First-principles data

When Hg3OTe5Zn3 (space group No. 156) is calculated with r2SCAN, the unit-cell volume is 349.1 Å³ and the number of formula units Z is 1.
When Cu2S2Tl (space group No. 139) is calculated with PBE, the unit-cell volume (Z = 2) is 197.9 Å³.
When MnTa2 (space group No. 139) is calculated with HSE03+SOC, the unit-cell volume (6 atoms) is 93.19 Å³.
We ran r2SCAN on cubic RbClO4 (space group F-43m) and found that its unit-cell volume is 442.1 Å³, its number of formula units Z is 4 and its volume per atom is 18.42 Å³.
When pyrite-type CdS2 (space group Pa-3) is calculated with WC, the unit-cell volume is 247.5 Å³ and the number of atoms in the cell is 12.
We ran PBEsol on Ba2C4CaMgO12 (space group No. 6) and found that its unit-cell volume (Z = 1) is 250.5 Å³ and its volume per atom is 12.52 Å³.
We ran r2SCAN on Pd5Au5Zn2 (space group C2/m) and found that its unit-cell volume is 377.0 Å³ and its number of formula units Z is 2.
We ran HSE06 on MgCdAlSi2N5 (space group P1) and found that its unit-cell volume is 441.2 Å³, its number of atoms in the cell is 40 and its volume per atom is 11.03 Å³.
When As2GaIn5N4 (space group No. 157) is calculated with r2SCAN, the unit-cell volume is 221.3 Å³ and the number of formula units Z is 1.
We ran r2SCAN on C5Hf4V (space group No. 139) and found that its unit-cell volume (20 atoms) is 236.9 Å³ and its volume per atom is 11.84 Å³.
When Cu14MgNi (space group No. 38) is calculated with r2SCAN, the unit-cell volume (32 atoms) is 373.8 Å³.
When AlCNi2Ru (space group No. 123) is calculated with MACE-MPA-0 (machine-learned potential), the unit-cell volume (5 atoms) is 57.17 Å³.
When AgAl3Cu2O6 (space group No. 12) is calculated with MACE-MPA-0 (machine-learned potential), the unit-cell volume is 257.4 Å³ and the number of formula units Z is 2.
When zinc-blende CdTe (space group F-43m) is calculated with r²SCAN+D4, the unit-cell volume is 278.4 Å³ and the number of atoms in the cell is 8.
We ran PET-OMat-S+D3(BJ) (machine-learned potential) on Al5BN6 (space group No. 157) and found that its unit-cell volume (Z = 1) is 114.7 Å³ and its volume per atom is 9.559 Å³.
We ran TM on hcp Co (space group P63/mmc) and found that its unit-cell volume is 20.90 Å³ and its number of atoms in the cell is 2.